hexagonal Ti3Se3S in P63/m by r2SCAN meta-GGA => unit cell volume 289.5 Å³, number of atoms in the cell 14, volume per atom 20.68 Å³
tetragonal YNiAl2 in P4/mmm by PET-OMAD-S (machine-learned potential) => volume of the unit cell (4 atoms) 68.86 Å³
tetragonal ZrMn2 in I4/mmm by MS-B86bl => unit-cell volume (6 atoms) 85.04 Å³
tetragonal Cs5GdS4 in P42mc by DFT (PBE) => unit-cell volume (20 atoms) 926.6 Å³